DFT results

Q: What does Boltzmann equation in r2SCAN give for B20 RuGe [P213]?
A: The share of the lattice thermal conductivity that is tunnelling between modes at 300 K by the Boltzmann equation in r2SCAN is 1.71 %, the ratio of the best direction's lattice thermal conductivity to the worst's at 300 K by the Boltzmann equation in r2SCAN is 1.00, the lattice thermal conductivity in its worst direction at 300 K by the Boltzmann equation in r2SCAN is 8.95 W/(m K), the mean width of the phonons, as a share of their frequency, at 300 K by the Boltzmann equation in r2SCAN is 0.71 % and the mean lattice thermal conductivity in r2SCAN at 300 K is 8.95 W/(m K).